{"compound": "ordered In0.5Ga0.5F2", "space_group": "C2/c", "method": "DFT-r2SCAN", "computed bandgap energy [eV]": 2.95}